{"compound": "beta-Ga2O3", "system": "Zr substituting for Ga adjacent to S substituting for O", "method": "PBE0", "E(+3/+1) - E_VBM [eV]": 1.68}
{"compound": "α-Al2O3", "space_group": "R-3c, #167", "system": "interstitial H adjacent to Si substituting for Al", "method": "r2SCAN", "remark": "Si_Al–H_i(-2) has rearranged away from the named sites", "E(-1/-2) - E_VBM [eV]": 6.02}
{"compound": "Na3SbO3", "space_group": "I-43m, #217", "system": "N substituting for O", "method": "HSE06", "E(0/-1) - E_VBM [eV]": 1.96, "E_CBM - E(0/-1) [eV]": 2.13}
{"compound": "monoclinic MgWO4", "system": "Mg on the W site", "method": "r2SCAN with HSE06 band edges", "E(-3/-4) - E_VBM [eV]": 3.68, "E_CBM - E(-3/-4) [eV]": 1.17}